| crystal | space group | case | method | result |
|---|---|---|---|---|
| Mg3SnO | Pm-3m | - | r2SCAN+rVV10 | bulk elastic modulus 81 GPa |
| CuTa2F12 | P-1 | - | r2SCAN+U+rVV10 | average partial charge on copper by Bader partitioning 1.52 e; average partial charge on tantalum by Bader partitioning 3.28 e; average partial charge on fluorine by Bader partitioning -0.67 e |
| Ba3InTe2O9 | P-3m1 | - | r²SCAN | T_vis of a 10 nm film 68 %; width of the photon-energy range with hyperbolic dispersion 0.00 eV; average interband contribution to Im(ε) in the 800–2500 nm range 0.72 |
| Y3ONS2 | C2/m | phosphorus substitutional on sulfur (P_S), site 4i at 0.36 0 0.53, in the growth that favours it most | r2SCAN with HSE06 band edges | formation energy at the VBM for charge state 0 1.70 eV; formation energy at the VBM for charge state -1 2.88 eV |